Computed values

We ran PBEsol on In3O8Sc4Tl (space group Pm) and found that its volume of the unit cell is 268.3 Å³ and its number of formula units Z is 1.
When NiSnBr6 (space group R3) is calculated with LDA, the unit cell volume (hexagonal axes, 24 atoms) is 620.2 Å³.
When Al2In2PSb3 (space group R3m) is calculated with GAM, the cell volume (hexagonal axes) is 757.6 Å³ and the number of formula units Z is 3.
We ran HSE06 on ordered Hf0.75Ti0.25RhSi (space group Pm) and found that its unit-cell volume is 183.0 Å³ and its number of atoms in the cell is 12.
We ran PBE on AlNi (space group Pnma) and found that its unit cell volume (8 atoms) is 98.68 Å³ and its volume per atom is 12.33 Å³.
When CoPd2Si4W2 (space group P3m1) is calculated with SOGGA11, the conventional cell volume (9 atoms) is 140.2 Å³ and the volume per atom is 15.57 Å³.
We ran PBEsol on Au6Cd2Mn (space group C2/m) (remark: not the ground state) and found that its volume of the unit cell is 308.7 Å³ and its number of atoms in the cell is 18.
We ran r²SCAN on B3LiNb (space group R-3m) and found that its cell volume V (hexagonal axes, 30 atoms) is 313.8 Å³ and its volume per atom is 10.46 Å³.
When Bi2Sb (space group P-3m1) is calculated with r²SCAN, the unit cell volume is 98.49 Å³ and the number of formula units Z is 1.
We ran r²SCAN on CHf6N5 (space group C2/m) and found that its volume of the unit cell is 282.0 Å³ and its number of atoms in the cell is 24.
We ran r2SCAN-L on B2NP (space group R3m) and found that its volume of the unit cell (hexagonal axes, Z = 6) is 210.8 Å³.
When In2(BH4)Br (space group R3m) is calculated with r²SCAN, the unit cell volume (hexagonal axes, Z = 3) is 448.1 Å³.
When P4Ta (space group C2/c) is calculated with PET-MAD-S 1.6 (machine-learned potential), the unit cell volume (Z = 4) is 343.6 Å³.
We ran r²SCAN on O4SZn (space group Pnma) and found that its unit cell volume (Z = 4) is 274.1 Å³.
We ran r²SCAN on As4SSc4Zn (space group R3m) and found that its unit-cell volume (hexagonal axes, Z = 3) is 799.9 Å³.
We ran r²SCAN on Al2Ge3Mg3O12 garnet and found that its unit-cell volume (160 atoms) is 1618 Å³.
When Cu3LiMnS4 (space group P-43m) is calculated with r²SCAN, the cell volume is 160.0 Å³ and the number of atoms in the cell is 9.
We ran r²SCAN on GaAlNBi (space group Pmm2) and found that its cell volume V (4 atoms) is 77.99 Å³ and its volume per atom is 19.50 Å³.
We ran r²SCAN on FeMn4Ni5 (space group P4/m) and found that its unit-cell volume is 122.9 Å³, its number of formula units Z is 1 and its volume per atom is 12.29 Å³.
We ran HSE06 on AsC2InV4 (space group P-6m2) and found that its volume of the unit cell is 97.89 Å³ and its number of atoms in the cell is 8.
We ran r²SCAN on Ba2IrNiZn6 (space group R-3m) and found that its unit cell volume (hexagonal axes) is 646.3 Å³ and its number of formula units Z is 3.
We ran HSE06 on Cl5Fr2Na3 (space group C2/m) and found that its volume of the conventional unit cell is 635.5 Å³ and its number of formula units Z is 2.
We ran PET-OMat-S (machine-learned potential) on K3ZnHg2Sb3 (space group R32) and found that its volume of the conventional unit cell (hexagonal axes) is 956.4 Å³, its number of formula units Z is 3 and its volume per atom is 35.42 Å³.
When P2Ta (space group C2/m) is calculated with r²SCAN, the unit cell volume is 191.2 Å³ and the number of atoms in the cell is 12.
When MgTe3Zn2 (space group Imm2) is calculated with GAM, the unit cell volume is 393.4 Å³ and the number of atoms in the cell is 12.
We ran PBEsol on AlHf5Pb2 (space group I4/mcm) and found that its unit-cell volume is 673.2 Å³, its number of formula units Z is 4 and its volume per atom is 21.04 Å³.
When Cd3S2Se4Zn3 (space group P3m1) is calculated with PET-MAD-S 1.6 (machine-learned potential), the conventional cell volume (12 atoms) is 295.2 Å³.
We ran r²SCAN on CdO7WY2 (space group Cmcm) and found that its cell volume V (Z = 4) is 583.4 Å³ and its volume per atom is 13.26 Å³.
We ran optPBE-vdW on BaSr3Ni4Si4 (space group I4mm) and found that its conventional cell volume is 583.8 Å³ and its number of formula units Z is 2.
When KMgP (space group P4/nmm) is calculated with AM05, the unit cell volume (6 atoms) is 149.9 Å³ and the volume per atom is 24.99 Å³.
We ran r²SCAN on GaIn2Sb3 (space group P3m1) and found that its conventional cell volume (Z = 1) is 199.0 Å³.
When CrLiTe2 (space group I4_1/amd) is calculated with r²SCAN, the volume of the conventional unit cell (16 atoms) is 378.4 Å³.